Q: What does r²SCAN+rVV10 with HSE06 band edges give for P-62m TaN(10-11) on P42/nmc HfO2(100) (remark: this method failed a lab check: a barrier's change between two metals on one substrate)?
A: The Schottky barrier height for electrons is 1.95 eV and the Schottky barrier height for holes is 4.35 eV.

Task: estimate the DFT (r2SCAN) result for monoclinic La2CuS4 (P21/m, no. 11) (remark: metallic, and in good metals electrons carry most of the heat).
Answer: Pugh ratio (K/G) 1.86, v_l 4.91 km s⁻¹, transverse sound velocity 2.75 km s⁻¹, mean sound speed 3.06 km s⁻¹, Debye temperature θ_D 325 K and glass limit of κ_lat 0.74 W m⁻¹ K⁻¹

Q: What does DFT (r2SCAN) give for tetragonal SrPtCuAs2 (P4/nmm, no. 129)?
A: The lightness (L*) is 65, the CIELAB a* is 14, the b* value is 8 and the CIELAB chroma C* is 16.

Task: estimate the r²SCAN with HSE06 band edges result for a Zr_Y center in monoclinic BaY4Si5O17 (P21/m, no. 11) (4f site at (0.35, 0.66, 0.02), at the chemical potential limit giving the lowest defect formation energy).
Answer: formation energy at the VBM for charge state +1 -3.87 eV, formation energy at the VBM for charge state 0 1.43 eV and formation energy at the VBM for charge state -1 7.86 eV

Task: estimate the r²SCAN+rVV10 result for the (001) surface of tetragonal silver monoiodide (I4/mmm, no. 139).
Answer: surface IP 4.8 eV

Q: What does r²SCAN+rVV10 give for monoclinic C4H9ClO2S (P21/c, no. 14)?
A: The unsigned quadrupole coupling constant (QCC) of Cl is 7.33 MHz and the highest Cl NQR frequency is 3.72 MHz.

Q: What does DFT (r2SCAN) give for trigonal RbAgHfF6 (P-31c, no. 163)?
A: The effective mass of electrons is 0.70 mₑ.

Task: estimate the r²SCAN with spin–orbit coupling result for positive charge carriers (holes) in monoclinic K2Sn2S5 (C2/c, no. 15).
Answer: thermopower at room temperature for a doping level of 1e+18 cm⁻³ 593 uV/K, thermopower at room temperature for a doping level of 1e+19 cm⁻³ 395 uV/K, thermopower at room temperature for a doping level of 1e+20 cm⁻³ 205 uV/K and thermopower at room temperature for a doping level of 1e+21 cm⁻³ 63 uV/K

Q: What does r²SCAN+rVV10 with HSE06 band edges give for I41/amd TiO2(101) contacted by P63/mmc V2AlC(0001) (remark: this method failed a lab check: a barrier's change between two metals on one substrate)?
A: The Schottky barrier height for electrons is 0.138 eV and the Schottky barrier height for holes is 3.45 eV.

Q: What does DFT (r2SCAN) give for rhombohedral CrSnSe2 (R-3m, no. 166)?
A: The average volume per atom is 24 Å^3/atom.

Task: estimate the r²SCAN+rVV10 result for triclinic KH2F4 (P-1, no. 2).
Answer: K 3p orbital occupancy per atom 6.0, potassium 3p band centre (filled states only, valence band top at zero) -8.50 eV, H 1s orbital occupancy per atom 0.3, hydrogen 1s band centre (filled states only, valence band top at zero) -4.81 eV, F 2p orbital occupancy per atom 5.5 and fluorine 2p band centre (filled states only, valence band top at zero) -1.34 eV

Q: What does HSE06 with spin–orbit coupling give for electrons in C6H12Cl2GeSe2 (Cmc21)?
A: The highest power factor normalised by the relaxation time at room temperature is 12 ×10¹⁰ W/(m K² s), the highest power factor normalised by the relaxation time at 600 K is 24 ×10¹⁰ W/(m K² s) and the highest power factor normalised by the relaxation time at 900 K is 31 ×10¹⁰ W/(m K² s).

Q: What does DFT (r2SCAN) give for hexagonal Nb3Ni2 (P63/mmc, no. 194) (+2.25% shear, axes [11-20] and [0001])?
A: The mean nearest-neighbour distance is 2.476 Å, the shortest Ni–neighbor distance in the first coordination shell is 2.457 Å and the longest Ni–neighbour distance in the first coordination sphere is 2.541 Å.

Q: What does DFT (r2SCAN) give for HfCd (P4/nmm)?
A: The reflectance dip wavelength is 520 nm and the reflectivity at the dip wavelength is 48 %.

Q: What does r²SCAN+rVV10 give for C5H6N4O3 (P21/c)?
A: The m_h* along c is 1.8 mₑ.

Task: estimate the r²SCAN with HSE06 band edges result for a N_i center in orthorhombic Sr2PO3N (Pnma, no. 62).
Answer: 0–0 transition energy for hole capture starting from charge state -1 2.84 eV, d_FC (hole capture, initial charge state -1) 1.31 eV, average phonon energy for hole capture in charge state -1 74 meV, classical barrier for nonradiative hole capture in charge state -1 0.45 eV, peak photon energy emitted if hole capture by the -1 charge state is radiative 1.53 eV and full width at half maximum of the emission band at room temperature for hole capture at charge -1 0.77 eV

Task: estimate the DFT (r2SCAN) result for orthorhombic MgGa2 (Cmmm, no. 65).
Answer: real part of the relative permittivity at 633 nm -42 and imaginary part of the dielectric function at 633 nm 25

Q: What does DFT (r2SCAN) give for half-Heusler TiRhBi?
A: The optical permittivity ε_opt is 19.9, the lattice contribution to the static dielectric constant is 9.13, the index of refraction (n) is 4.46, the birefringence magnitude is 0.000, the below-bandgap Fresnel reflectance is 0.401 and the clamped-ion polarisability is 12.5 Å³ per formula unit.

Task: estimate the DFT (r2SCAN) result for hexagonal SrMgAu (P-62m, no. 189).
Answer: average Bader charge of Sr 1.32 e, average Bader charge of Mg 1.17 e and average Bader charge of Au -2.49 e

Q: What does DFT (r2SCAN) give for Ca2Zn4Ga3Al (P-4m2)?
A: The density of electronic states at ε_F is 0.33 per eV per atom.

Q: What does HSE06 with spin–orbit coupling give for holes in HfZrO4 (I41md)?
A: The thermopower at room temperature for a doping level of 1e+18 cm⁻³ is 576 uV/K, the thermopower at room temperature for a doping level of 1e+19 cm⁻³ is 378 uV/K, the thermopower at room temperature for a doping level of 1e+20 cm⁻³ is 190 uV/K and the thermopower at room temperature for a doping level of 1e+21 cm⁻³ is 56 uV/K.

Task: estimate the DFT (r2SCAN) result for tetragonal HfAu (P4/nmm, no. 129).
Answer: average Bader charge of Hf 1.12 e and average Bader charge of Au -1.06 e

Q: What does PET-OMat-S (machine-learned potential) give for rhombohedral ordered Ge0.9Si0.1 (R3m, no. 160)?
A: The modulus of rigidity (Hill average) is 44.24 GPa, the Hill Young's modulus E_H is 105.7 GPa, the c11 is 123.3 GPa, the c12 is 28.98 GPa, the c13 is 21.04 GPa and the c33 is 131.2 GPa.

Q: What does DFT (r2SCAN) give for hexagonal InTaS2 (P63/mmc, no. 194)?
A: The Fermi-level density of states g(E_F) in the presence of SOC is 0.34 per eV per atom.